Q: What does PBE give for Si3C [P3m1, #156]?
A: The unit cell volume (4 atoms) is 59.71 Å³.

Q: What does r2SCAN+rVV10 give for K2NiF4-type ZrBa2O4?
A: The unit cell volume is 234.8 Å³, the number of formula units Z is 2 and the volume per atom is 16.77 Å³.